Computed values

WC predicts that MgZn₂Se₃ (I4̄m2, #119) ((001) plane strained biaxially by -3%) has an E_strained − E_unstrained of 10.03 meV/atom and an average in-plane stress (σxx + σyy)/2 (tensile > 0) of -2.181 GPa. r²SCAN gives ordered Si₀.₅Ge₀.₁₂₅Sn₀.₃₇₅ (P3m1, #156) ((0001) plane strained biaxially by -0.8%) an E_strained − E_unstrained of 1.727 meV/atom and an average in-plane stress (σxx + σyy)/2 (tensile > 0) of -1.296 GPa. r²SCAN+D3(BJ) predicts that HfTi2S6 (P-31m) (-1.5% biaxial strain in the (0001) plane, other dimensions held) has an E_strained − E_unstrained of 5.463 meV/atom and an average in-plane stress (σxx + σyy)/2 (tensile > 0) of -2.984 GPa. GFN1-xTB (tight binding) predicts that β-GaN (uniaxial strain ∥ [111]: +2.25%, transverse dimensions constant) has an E_strained − E_unstrained of 3.754 meV/atom and a uniaxial stress (tension positive) of 4.035 GPa.